Calculated properties

Formula  Symmetry  Method  Interband ε2 (0.5 eV)  Interband ε2 (0.75 eV)  Interband ε2 (1 eV)  Interband ε2 (1.25 eV)  Interband ε2 (1.5 eV)  Interband ε2 (2 eV)
tetragonal TaGeAs  P4/nmm, no. 129  r2SCAN  16  7.3  14  17  15  18